Simulation summary

Al on Si's site in Ge2SiS4 (P21/c) (in the growth that favours it most) was studied in r2SCAN+rVV10 with HSE06 band edges, where its formation energy (E_F = E_g/2) equals 0.19 eV.
Within hybrid DFT (HSE06), Ca 2p3/2 core electrons in monoclinic CaV₃O₈ (calcium vanadium oxide) (C2/m) is found to have a BE relative to the VBM of 343.61 eV.
H replacing O in monoclinic ZrO₂ (lattice site 4e (0.43, 0.17, 0.66), growth environment where the defect forms most readily) was studied in r2SCAN with HSE06 band edges, where its formation energy (E_F = E_g/2) equals -1.00 eV.
Within DFT-PBEsol, hexagonal FePdS₂ (iron palladium sulfide) (P6̄m2) is found to have an incompressibility of 111 GPa.
Within PBEsol+DMFT at 600 K with a fixed double counting, tetragonal Zr₄Ru intermetallic (I4/m) is found to have a DMFT magnetic-ion character of the band-edge states (lesser of the two edge values, 0 if there is no gap or a broad band defines it) of 0.00 %.
TaMnGaC (P63mc) was studied in DFT (r2SCAN), where its real part of the dielectric function at 633 nm equals 6.1 and its imaginary dielectric function ε_2(633 nm) equals 21.
Within r2SCAN + SOC, monoclinic Ba₃NF₃ (P2₁/m) (remark: The undoped crystal's own electrons and holes change the coefficient by 10 μV/K or more up to 10¹⁸ per cm³ at 900 K, and the second set's often at heavier doping and lower temperature too. Those values hang on the gap, and on giving electrons and holes the same relaxation time. r2SCAN usually makes a gap too narrow. HSE06 gives these bands a gap of 2.27 eV) is found to have a Seebeck coefficient along the most conductive principal axis at 900 K without doping of -905 μV/K, an undoped Seebeck coefficient along the second-best conducting direction at 900 K of -493 μV/K and a thermopower S at 900 K (undoped, direction of third-highest electrical conductivity) of -1006 μV/K.
SrPbCu2P2 (P-3m1) was studied in DFT-PBEsol, where its min. optical phonon freq. at Γ (imag. as negative) equals 57.64 1/cm.
Ni on Si's site in 3C-SiC (F-43m) was studied in hybrid DFT (HSE06), where its zero-phonon energy for electron capture at a centre of charge 0 equals 1.24 eV, its lattice reorganization energy λ (e⁻ capture, initial q = 0) equals 0.27 eV, its average phonon energy ⟨ħω⟩ for electron trapping at a defect of charge 0 equals 82 meV, its Huang–Rhys factor S (lower bound, electron capture, q = 0) equals 3.3, its classical ΔE_b for nonradiative electron capture at charge 0 equals 0.87 eV and its E_em (radiative e⁻ capture, initial charge 0) equals 0.97 eV.
rhombohedral Ac₂H₂ClFI₂ (R3m) (1:1 superlattice) was studied in rVV10, where its volume per atom equals 26 Å^3/atom.
Sn 3d5/2 core electrons in tetragonal Cu₂ZnSnS₄ (copper zinc tin sulfide) (I4̄) was studied in hybrid DFT (HSE06), where its BE relative to the VBM equals 483.34 eV.
Within DFT (r2SCAN), Sr3Pt4Ge4 (Immm) is found to have a g(E_F) of 0.39 per eV per atom.